Calculated properties

LiReO3 (Im-3) / r2SCAN meta-GGA / formation energy per atom -1.8 eV atom⁻¹
BaLaScO₄ (I4mm) / r2SCAN meta-GGA / distance to the convex hull 47 meV/atom / cohesive energy E_c 6.56 eV atom⁻¹ / density ρ 5.96 g/cc
Cd₃In₂S₆ (331̄) (Cm) / r2SCAN+rVV10 / γ_surf 0.7 J/m²
Ag₂AlBO₄ (I4̄), electron transport / HSE06 + SOC / (S²σ/τ)_max at T = 300 K 2.7 ×10¹⁰ W/(m K² s) / (S²σ/τ)_max at T = 600 K 7.4 ×10¹⁰ W/(m K² s) / (S²σ/τ)_max at T = 900 K 13 ×10¹⁰ W/(m K² s)
CdAs₂ (100) (Pna2₁) / r2SCAN meta-GGA / surface IP 4.8 eV
AgCrO₄ (P2₁/c) / r2SCAN meta-GGA / distance to the convex hull 92 meV/atom / cohesive energy E_c 4.13 eV atom⁻¹ / density ρ 4.43 g/cc
Hf₃C₂N (P3̄m1) / r2SCAN meta-GGA / N_5d(E_F) of Hf in states/(eV·Hf atom) 0.20 / N_2p(E_F) of C in states/(eV·C atom) 0.081 / N_2p(E_F) of N in states/(eV·N atom) 0.077
Ruddlesden–Popper Ba₃Zr₂O₇ / Slack's formula on r2SCAN's elastic constants / Slack-model lattice thermal conductivity κ_L at 300 K 10.2 W/(m K)
γ-Y₂Si₂O₇, point defect N_{O}, at (0, 0, 0) on Wyckoff site 2a, growth optimized to form this defect / r2SCAN with HSE06 band edges / formation energy E_f of the defect with charge 0 for a Fermi level at the top of the valence band 2.19 eV / formation energy E_f of the defect with charge -1 for a Fermi level at the top of the valence band 4.97 eV
RbVO(SO4)2 (P212121) / r2SCAN meta-GGA / 4p-projected electron count per Rb site in the occupied bands 6.0 / rubidium 4p band centre (filled states only, valence band top at zero) -7.75 eV / 3d-projected electron count per V site in the occupied bands 2.9 / vanadium 3d band centre (filled states only, valence band top at zero) -3.63 eV / 3p-projected electron count per S site in the occupied bands 1.2 / sulfur 3p band centre (filled states only, valence band top at zero) -5.93 eV
Cs3ZnH5 (I4/mcm), Mn on Zn's site / HSE06 hybrid DFT / E(0/1+) - E_VBM 0.24 eV / E_CBM - E(0/1+) 3.46 eV
HfInH (P-6m2) / r2SCAN meta-GGA / Fermi-level density of states g(E_F) in the presence of SOC 0.27 per eV per atom
PtSe4 (P21/c), sheet, 1 layer / r2SCAN+D3(BJ) / formation energy per atom -0.1 eV atom⁻¹
In₂Se₃ (C2/m) / r2SCAN+rVV10 / conduction-band density-of-states effective mass 1.2 m_0 / N_C (300 K) 3.4e+19 per cm³ / energy offset of the second conduction band from the first 1.23 eV / effective mass of holes 0.86 m_0 / valence band DOS mass 2.3 m_0 / valence band effective density of states N_v at 300 K 8.9e+19 per cm³
AgAuCl₄ (C2/c) / r2SCAN+rVV10 / C46 2.7 GPa
h-BN (P63/mmc), B on N's site next to Mg on B's site / HSE06 hybrid DFT (remark: B_N–Mg_B(-3) has rearranged away from the named sites; B_N–Mg_B(-3) may not be converged) / metastable E(3-/2-) - E_VBM 4.97 eV / metastable E_CBM - E(3-/2-) 0.58 eV
Sc₄HfCd (P4/mmm) / r2SCAN meta-GGA / phonon-limited basal-plane resistivity at 300 K 69.23 μΩ·cm / phonon-induced electrical resistivity in the c direction at 300 K 221.1 μΩ·cm / total EPC strength λ 0.670 / electronic mean free path at T = 300 K 1.933 nm
Li₇Mg₆ (R3̄m) / r2SCAN meta-GGA / volume per atom 20 Å³ per atom
Cd₂ZnSe₃ (Imm2), electron transport / r2SCAN + SOC / thermoelectric power (TEP) at 600 K with doping of 1e+18 per cubic centimetre -303 μV/K / thermoelectric power (TEP) at 600 K with doping of 1e+19 per cubic centimetre -131 μV/K
C7H6Bi2 (P21) / r2SCAN+rVV10 / calculated E_g^dir 1.449 eV
LiAgNpCl₆ (P3̄1c) / r2SCAN+U / distance to the convex hull 0.0 meV/atom / density ρ 4.14 g/cc
ZnBe3Te4 (P-43m), interstitial H, in the growth that favours it most / r2SCAN with HSE06 band edges / formation energy E_f of the defect with charge +1 for a Fermi level at the top of the valence band 1.48 eV / formation energy E_f of the defect with charge -1 for a Fermi level at the top of the valence band 2.98 eV
CaAlSiO4(OH) (P212121) / r2SCAN meta-GGA / maximum thickness-shear electromechanical coupling coefficient k² 0.3 % / largest effective transverse piezoelectric coefficient of a clamped film 0.23 C/m2 / maximum piezoelectric energy-harvesting figure of merit (FOM) 0.64 GPa
CaGeN2 (I-42d), N vacancy, in equilibrium with the phases into which the crystal would decompose / r2SCAN with HSE06 band edges (remark: The perfect crystal gains by a distortion that a defect or a carrier set off in another calculation, so it is probably unstable at 0 K, and these numbers are for the undistorted form) / formation energy E_f of the defect with charge +3 for a Fermi level at the top of the valence band -1.13 eV / formation energy E_f of the defect with charge +2 for a Fermi level at the top of the valence band -0.72 eV / formation energy E_f of the defect with charge +1 for a Fermi level at the top of the valence band -0.27 eV / formation energy E_f of the defect with charge 0 for a Fermi level at the top of the valence band 2.04 eV / formation energy E_f of the defect with charge -1 for a Fermi level at the top of the valence band 4.48 eV / formation energy E_f of the defect with charge -2 for a Fermi level at the top of the valence band 8.64 eV
wurtzite-derived BeSiN₂, point defect N_{Si}, at the chemical potential limit most favorable to the defect / r2SCAN with HSE06 band edges / formation energy E_f of the defect with charge +1 for a Fermi level at the top of the valence band 5.43 eV / formation energy E_f of the defect with charge 0 for a Fermi level at the top of the valence band 8.20 eV / formation energy E_f of the defect with charge -1 for a Fermi level at the top of the valence band 11.79 eV / formation energy E_f of the defect with charge -2 for a Fermi level at the top of the valence band 16.27 eV / formation energy E_f of the defect with charge -3 for a Fermi level at the top of the valence band 21.21 eV
ZrTaCu₂Ge₄ (P4mm) / r2SCAN meta-GGA (remark: metallic, and in good metals electrons carry most of the heat) / K/G 1.62 / longitudinal sound velocity 5.35 km s⁻¹ / v_t 3.11 km s⁻¹ / average acoustic velocity 3.45 km s⁻¹ / characteristic Debye temperature Θ 410 K / theoretical minimum κ_L 1.0 W/(m K)
Rb₂TlPaF₈ (I4̄m2) / HSE06 hybrid DFT / calculated lowest direct bandgap 4.93 eV / calculated E_g^SOC 4.69 eV / calculated lowest direct bandgap including spin-orbit interaction 4.72 eV
a-Hf₀.₁₆₆₇Si₀.₁₆₆₇O₀.₆₆₆₇, point defect Fe_{Si}, site-to-site average / HSE06 hybrid DFT (remark: this method failed its lab check; a learned potential made the glass) / defect U_eff, charge state -1 2.64 eV / defect U_eff, charge state -2 1.60 eV
Mg₂Co₃Ga (R3̄m), (0001) biaxial strain, ε = +1% / r2SCAN meta-GGA / lowest zone-center optical phonon frequency (negative if imaginary) 143.6 cm^-1
BiOSe (I4/mmm) / r2SCAN meta-GGA / calculated lowest direct bandgap including spin-orbit interaction 0.62 eV
a-SiO₂-TiO₂-P₂O₅-ZrO₂ (19.4 mol% TiO₂, 7.5 mol% P₂O₅ and 7.5 mol% ZrO₂, balance SiO₂) / r2SCAN with HSE06's shift (remark: a learned potential made the glass) / calculated optical gap E_opt from Tauc extrapolation 4.670 eV / refractive index n at λ = 633 nm 1.628
Hf₂ZrSiSe₈ (P4̄2m) / HSE06 hybrid DFT / volume per atom 22 Å³ per atom